DFT results

| Compound | Space group | Method | Result |
|---|---|---|---|
| SrLaCo | Cmcm | PET-OMat-S (machine-learned potential) | unit cell volume (Z = 4) 408.9 Å³; volume per atom 34.07 Å³ |
| BaAl4 | I4/mmm | r2SCAN | cell volume V (Z = 2) 236.4 Å³; volume per atom 23.64 Å³ |
| S | Cmme | r2SCAN+D3(BJ) | conventional cell volume (8 atoms) 193.9 Å³ |
| PtPdNi2Si2Ge2 | Pm | r2SCAN | volume of the unit cell 113.1 Å³; number of formula units Z 1 |
| SrCaTi2O6 | Imm2 | rigid-ion Morse (force field) | volume of the unit cell 234.1 Å³; number of formula units Z 2 |
| LuNi4Au | F-43m | r2SCAN | conventional cell volume 320.7 Å³; number of formula units Z 4 |
| Pb2TiSnO6 | P4mm | MACE-MPA-0+D3(BJ) (machine-learned potential) | volume of the conventional unit cell (Z = 1) 132.1 Å³ |
| AgCuF3 | Pnma | PBE | unit cell volume 272.2 Å³; number of atoms in the cell 20; volume per atom 13.61 Å³ |
| SnGeN2 | Ima2 | vdW-DF-C09 | volume of the unit cell 227.2 Å³; number of formula units Z 4; volume per atom 14.20 Å³ |
| La3NbSb5 | P63/mcm | r2SCAN+rVV10 | unit-cell volume 497.5 Å³; number of atoms in the cell 18 |
| rock-salt ScN | Fm-3m | AM05 | volume of the unit cell 89.40 Å³; number of formula units Z 4 |
| hexagonal La2O2S | - | r2SCAN+D4 | unit cell volume 98.55 Å³; number of formula units Z 1; volume per atom 19.71 Å³ |
| VNiB | Pnma | PBE | conventional cell volume 115.2 Å³; number of formula units Z 4 |
| rutile VO2 | P42/mnm | LDA | volume of the unit cell (6 atoms) 55.97 Å³ |
| Hg4BeSeTe4 | R3m | r2SCAN | volume of the conventional unit cell (hexagonal axes, 30 atoms) 950.5 Å³ |
| Ru12Al2Ge | I4/m | r2SCAN | unit cell volume 411.1 Å³; number of atoms in the cell 30 |